Calculated properties

Ta-Mn-Ga compound TaMnGa [Imma, No. 74] by DFT (r2SCAN) -> quadrupole coupling size (Mn) 15.4 MHz, highest NQR line (Mn) 4.54 MHz, field gradient Vzz (Ga) 5.02 ×10²¹ V/m², field gradient's asymmetry (Ga) 0.79, quadrupole coupling size (Ga) 20.8 MHz, highest NQR line (Ga) 11.4 MHz
Ti-Ta-Zn compound TiTaZn [Cmme, No. 67] by DFT (r2SCAN) -> quadrupole coupling size (Ta) 1103 MHz, highest NQR line (Ta) 236 MHz, field gradient Vzz (Zn) -3.29 ×10²¹ V/m², field gradient's asymmetry (Zn) 0.33, quadrupole coupling size (Zn) 9.71 MHz, highest NQR line (Zn) 2.85 MHz